{"formula": "Zr₃TiCo₄Ge₄", "sg": "Pm, no. 6", "xc": "MS1", "density of states N(E) averaged over approximately E_F ± 0.4 eV [states/eV per atom]": 0.665}
{"formula": "Sr₂BiFeO₆", "sg": "Fm3̄m, no. 225", "xc": "r2SCAN+SOC", "anisotropy constant K [MJ/m³]": -1.26}
{"formula": "HfZrO₄", "sg": "Pc, no. 7", "case": "(Mg_Hf–Y_Hf) defect complex, an ordered alloy", "xc": "HSE", "remark": "Mg_Hf–Y_Hf can rearrange into a lower defect", "metastable (-/2-) double acceptor level above the valence band [eV]": 1.89, "metastable (-/2-) double acceptor level below the conduction band [eV]": 3.69}
{"formula": "Sn₃SiO₈", "sg": "P3₂21, no. 154", "xc": "r²SCAN", "shear modulus μ [GPa]": 8, "Young's modulus (Y) [GPa]": 22}
{"formula": "CoRu₃Ni₄", "sg": "P4/mmm, no. 123", "case": "on the lattice of CoPt3Ni4", "xc": "WC", "magnetic moment per atom [μB per atom]": 0.3}
{"formula": "Cd₃ZnTe₄", "sg": "P4̄3m, no. 215", "case": "point defect Li_Zn", "xc": "DD-RSH-CAM", "acceptor ionization energy (0/-) [eV]": 0.08, "(0/-) acceptor level below the conduction band [eV]": 2.04}
{"formula": "Mn2SiSe4", "sg": "Pnma", "xc": "r²SCAN", "elastic constant C11 [GPa]": 80.5, "elastic constant C12 [GPa]": 35.2, "elastic constant C13 [GPa]": 30.9, "elastic constant C22 [GPa]": 77.9, "elastic constant C23 [GPa]": 30.8, "elastic constant C33 [GPa]": 123}
{"formula": "Ca₃ReH₇", "sg": "P6₃/mmc, no. 194", "xc": "r²SCAN", "enthalpy of formation [eV atom⁻¹]": -0.6}